First-principles data

crystal & system & functional & remark & vertical level above valence band (charge 0 to -1) [eV] & vertical level below conduction band (charge 0 to -1) [eV] & vertical level above valence band (charge -1 to -2) [eV] & vertical level below conduction band (charge -1 to -2) [eV] & vertical level above valence band (charge -2 to -1) [eV] & vertical level below conduction band (charge -2 to -1) [eV] \\
\hline
amorphous SiN₁.₃₃₃ & substitutional gold impurity at the silicon site, mean over sites & HSE06 & this method missed its lab check in oxides; a learned potential made the glass & 2.06 & 2.23 & 3.15 & 1.14 & 1.32 & 2.89 \\